{"formula": "In2PAs", "sg": "P3m1, No. 156", "case": "under biaxial strain of -1.2% in the (0001) plane", "xc": "HSEsol", "calculated bandgap [eV]": 0.7}
{"formula": "C15H14ClN", "sg": "Cc, No. 9", "xc": "r²SCAN+rVV10 shifted to the HSE06 gap", "index of refraction at 3° to the a-axis for a wavelength of 589 nm": 1.60, "principal refractive index at 589 nm (axis nearly normal to the ab plane)": 1.90, "b-axis refractive index at 589 nm": 2.24}
{"formula": "RhCu2", "sg": "Cm, No. 8", "xc": "r2SCAN", "mean atoms-in-molecules (AIM) basin volume for Rh [Å3]": 14.9, "mean atoms-in-molecules (AIM) basin volume for Cu [Å3]": 11.2}
{"formula": "In3AlP4", "sg": "P-43m, No. 215", "case": "N_i defect", "xc": "r²SCAN, against HSE06's band edges", "donor ionization energy ΔE_D from the conduction band edge [eV]": 1.70, "acceptor level above the VBM [eV]": 1.25, "depth of the deepest CTL from the closest band edge [eV]": 0.75}